DFT results

DFT-r2SCAN run on Bi25VO40 (C2) finished: self-trapped electron level depth = 1.16 eV, electron self-trapping energy = 0.35 eV, V-centered electron polaron level depth = 1.16 eV